Calculated properties

formula	symmetry	case	lab value	method	remark	result
niobium ditelluride	No. 187	-	-	r2SCAN+D3(BJ)-ATM	doubtful: it includes the strain energy of another functional's geometry	ΔEf -0.53 eV/atom
La4Pd3Sb8	P-4m2	-	-	r2SCAN+rVV10	-	absorption cross section per particle volume (C_abs/V) for a small sphere immersed in water, 400 to 700 nm 21 μm²/μm³; absorption cross section per particle volume (C_abs/V) for a small sphere immersed in water, 700 to 1350 nm 5.9 μm²/μm³
GeF4	I-43m	at 4 GPa	-	rVV10	doubtful: two programs disagree under rVV10	lowest ω_opt(Γ) (< 0 if imaginary) 150.8 cm⁻¹
Cs2Se4TlV	No. 121	-	-	MACE-MPA-0 (machine-learned potential)	-	ΔEf -0.90 eV/atom
Rb3Np3SnSe8	P2/m	-	-	r2SCAN+rVV10	-	PDOS(EF) of neptunium 6d orbitals per eV per atom of Np 0.075; PDOS(EF) of neptunium 5f orbitals per eV per atom of Np 0.52; PDOS(EF) of tin 5s orbitals per eV per atom of Sn 0.16; PDOS(EF) of tin 5p orbitals per eV per atom of Sn 0.014; PDOS(EF) of selenium 4p orbitals per eV per atom of Se 0.11
C21H14ClNO	No. 2	-	-	r2SCAN+rVV10	-	energy above hull (E_hull) 233 meV atom⁻¹; cohesive energy (E_coh) 5.39 eV/atom; theoretical density 1.45 g cm⁻³
rhombohedral KNbO3	R3m	-	KNbO3 (Amm2): refractive index 2.17 (single crystal, along c, n3); KNbO3 (perovskite, Amm2): refractive index 2.33 (single crystal, at 514 nm, in the basal plane, 298 K)	DFT-r2SCAN	-	refractive index n⊥ for polarisation normal to c 2.239; refractive index for light polarized along the c axis 2.142
As2Cs3	No. 15	-	-	r2SCAN+rVV10	-	site-projected magnetic moment of As 0.16 Bohr magnetons
CaEu2I6	No. 162	-	-	r2SCAN+rVV10	-	5d-projected electron count per Eu site in the occupied bands 1.3; 4f-projected electron count per Eu site in the occupied bands 7.0; centroid of the occupied Eu 4f PDOS (E_VBM = 0) -0.08 eV; 5p-projected electron count per I site in the occupied bands 5.4; centroid of the occupied I 5p PDOS (E_VBM = 0) -3.71 eV
CSi6Sn	No. 8	-	-	PET-OMAD-S (machine-learned potential)	doubtful: the cell and its end members may not have kept one structure	formation energy referenced to the Cm phases of SnSi3 and CSi3 143.1 meV atom⁻¹
LaSbTe	Pnma	-	-	r2SCAN+rVV10	-	ΔEf -1.47 eV/atom
Co3N3Nb2V4	No. 15	-	-	DFT-r2SCAN	-	PDOS(EF) of niobium 4d orbitals per eV per atom of Nb 0.75; PDOS(EF) of vanadium 3d orbitals per eV per atom of V 0.91; PDOS(EF) of cobalt 3d orbitals per eV per atom of Co 0.71; PDOS(EF) of nitrogen 2p orbitals per eV per atom of N 0.094
Au2Hf	No. 139	-	a = 3.527, c = 8.663 Å (MoSi2 type)	DFT-r2SCAN	-	theoretical density 17.27 g cm⁻³; average nearest-neighbor distance 2.897 angstrom; cell parameter a 3.554 angstrom; cell length c 8.713 angstrom; mean bond length between the Hf site and its 10 nearest neighbours 2.904 angstrom
ZrSi on Si (001), with Mo segregated at the interface	-	-	-	r2SCAN with HSE06 band edges	this method failed its lab check	Schottky barrier height for electrons 0.48 eV; Schottky barrier height for holes 0.64 eV
Ba3IrO6	P4/mnc	-	-	DFT-r2SCAN	-	in-plane (ab) hole effective mass 2.2 m0; hole effective mass along c 19 m0
Ca11Mn2N10	No. 8	-	-	DFT-r2SCAN	-	calculated Eg (nonpolar reference) 0.33 eV
Pnnm CaCl2(110) on R-3m BaGeF6(11-20)	-	-	-	r2SCAN+rVV10 with HSE06 band edges	-	valence band offset Ev(film) − Ev(substrate) 2.58 eV; conduction band offset Ec(film) − Ec(substrate) 1.07 eV
CuSc5Te8	No. 216	-	-	r2SCAN+rVV10 and r2SCAN	-	dimensionless Fröhlich coupling strength for electrons 0.597; electron polaron binding energy 17 meV; electron-polaron mass m_pol 0.58 m0; Fröhlich coupling constant α for holes 0.752; hole polaron binding energy 22 meV; polaronic hole mass 1.1 m0
HfTeS	P3m1	-	-	r2SCAN+rVV10	-	ε′(633 nm) -1.9; dielectric loss factor ε″ at 633 nm wavelength 15
cubic scandia	No. 206	vacancy on the scandium sublattice paired with fluorine on the oxygen site (VSc–FO)	-	DFT-HSE06	the host may rearrange around F_O–v_Sc(+2); the host may rearrange around v_Sc(+2); a lower state of v_Sc(+2) may be missing	Eb for Fermi level at the host's own trapped hole's level (> 0 is attractive) 0.11 eV
Ag2Au4Ba	No. 139	-	-	the bands' velocities (r2SCAN, with PBEsol's spin-orbit correction)	-	r2SCAN plasma frequency 4.49 eV
N3YZr2	No. 139	-	-	DFT-r2SCAN	-	magnetization M 0.00 Bohr magnetons per atom
SrFe12O19	P63/mmc	-	Young's modulus 180 GPa (ceramic, 296 K)	r2SCAN+U	-	shear modulus G 75 GPa; Young modulus 198 GPa
Hf5In3(110) slab	No. 123	6.5 Å slab	-	DFT-PBEsol	-	γ_surf 1.70 J/m2
melt-quenched amorphous HfSiO4	-	lanthanum on the hafnium site (LaHf)	-	DFT-HSE06	this method missed its lab check; a learned potential made the glass	spread (1σ) across sites of the vertical defect level above Ev for charge 0 to -1 0.44 eV
calcium sulfate	No. 141	-	CaSO4 (β): formation enthalpy -1420.8 kJ/mol, or -2.4543 eV/atom (298 K)	DFT-r2SCAN	-	ΔEf -2.38 eV/atom
PdCu3 on ZnO (0001)	-	-	-	DFT-r2SCAN	-	interface energy 1.28 J/m2
BaGe4Rh2S6(100) slab	No. 61	S termination above Ge	-	DFT-r2SCAN	-	perpendicular relaxation of the outermost sulfur atoms away from the slab's central plane -0.15 angstrom
CdMg4S6Sn	No. 10	-	-	TASK	-	directionally averaged hole effective mass (harmonic mean) 0.674 m0
TiAg2Au	I4/mmm	-	-	DFT-HSE06	doubtful: it relaxed to a cell whose proportions differ from the given one's by over 8%	lowest ω_opt(Γ) (< 0 if imaginary) 87.69 cm⁻¹
Mo6S4Se4Y	No. 1	-	-	DFT-r2SCAN	-	⟨q_Bader⟩(Y) 2.01 e; ⟨q_Bader⟩(Mo) 0.90 e; ⟨q_Bader⟩(Se) -0.86 e; ⟨q_Bader⟩(S) -1.00 e
type-II clathrate germanium	No. 227	substitutional boron atom (BGe), 8a site at x = 0.12, y = 0.12, z = 0.12, growth conditions giving the lowest defect formation energy	-	r2SCAN with HSE06 band edges	-	defect formation energy at the valence band maximum (q = 0) 1.94 eV; defect formation energy at the valence band maximum (q = -1) 2.01 eV